DFT results

compound, symmetry, case, measured, method, remark, result
zinc-blende CdTe, "F-43m, #216", -, standard entropy 100.4 J/(mol K) (298 K), r2SCAN+rVV10, -, vibrational entropy (50 K) 21.4 J/(mol K); vibrational entropy (100 K) 45.2 J/(mol K); vibrational entropy (200 K) 76.2 J/(mol K); vibrational entropy (298 K) 95.4 J/(mol K); vibrational entropy (600 K) 129.8 J/(mol K); vibrational entropy (1000 K) 155.2 J/(mol K)
Ag2PSe4, "Cmcm, #63", -, -, DFT (r2SCAN), -, vibrational entropy (50 K) 67.2 J/(mol K); vibrational entropy (100 K) 142.8 J/(mol K); vibrational entropy (200 K) 241.5 J/(mol K); vibrational entropy (298 K) 305.9 J/(mol K); vibrational entropy (600 K) 424.2 J/(mol K); vibrational entropy (1000 K) 512.4 J/(mol K)
Zr3Fe2Au, -, "(101) slab, about 9 Å thick (on the ordered crystal's own axes)", -, PBEsol+DMFT, -, electronic heat capacity coefficient γ 18.756 mJ/(mol K²)
Ta2TeSe2, "C2/m, #12", -, -, r2SCAN+rVV10, -, energy above hull 41 meV/atom; cohesive energy 5.60 eV/atom; states at Fermi level 0.39 per eV per atom; unenhanced Sommerfeld coefficient 4.60 mJ/(mol K²); density 9.19 g/cm³; formation energy with spin-orbit coupling -0.690 eV/atom
W0.58Cu0.25Fe0.17 amorphous alloy, -, -, -, DFT (r2SCAN), a learned potential made the glass; some cells are partly ordered, vibrational entropy at 300 K 4.28 k_B per atom; zero-point energy 29.0 meV/atom
NaBa4B3N6, Im-3m, -, -, DFT (r2SCAN), -, vibrational entropy (50 K) 46 J/(mol K); vibrational entropy (100 K) 130 J/(mol K); vibrational entropy (200 K) 269 J/(mol K); vibrational entropy (298 K) 368 J/(mol K); vibrational entropy (600 K) 570 J/(mol K); vibrational entropy (1000 K) 735 J/(mol K)
BaNiGa, "P213, #198", -, -, DFT (r2SCAN), -, energy above hull 28 meV/atom; cohesive energy 3.52 eV/atom; states at Fermi level 0.71 per eV per atom; unenhanced Sommerfeld coefficient 5.01 mJ/(mol K²); density 5.98 g/cm³
LaPtZn2Ge, "Imm2, #44", -, -, DFT (r2SCAN), -, energy above hull 84 meV/atom; cohesive energy 4.00 eV/atom; states at Fermi level 0.46 per eV per atom; unenhanced Sommerfeld coefficient 5.50 mJ/(mol K²); density 9.25 g/cm³; formation energy with spin-orbit coupling -0.702 eV/atom